Simulation summary

Calculations on the Br_O defect in amorphous Zr33.33O66.67 (site-averaged) with r2SCAN meta-GGA (remark: the same calculation in HSE06 failed its lab check; a learned potential made the glass) yield a transition level ε(+/0) measured from the VBM of 3.65 eV, a transition level ε(0/-) measured from the VBM of 3.66 eV and a transition level ε(+/-) measured from the VBM of 3.65 eV.

Calculations on the Al_Zn defect in ZnSiAsP (I2_12_12_1, no. 24) with HSE06 hybrid DFT yield a transition level ε(+/0) measured from the VBM of 1.78 eV and a transition level ε(+/0) measured down from the CBM of 0.04 eV.